Simulation summary

| compound | system | functional | theoretical Eg^dir [eV] | observed |
|---|---|---|---|---|
| cubic LiI | ε_biax = +1.5% in the (001) plane, all other strains zero | PBE | 4.355 | unstrained LiI (Fm-3m): band gap = 6.0 eV |
| tetragonal rutile SnO2 | +3% equibiaxial strain in (001) | AM05 | 0.778 | unstrained SnO2 (rutile, P42/mnm): band gap = 3.5 eV |